Compound  Symmetry  Theory  Result
GaNiZr4  P4/mcc, No. 124  DFT (LDA)  cell volume V (12 atoms) 219.0 Å³; volume per atom 18.25 Å³
Ca4Si9O19F6  P2  DFT (r2SCAN)  cell volume (Z = 2) 1028 Å³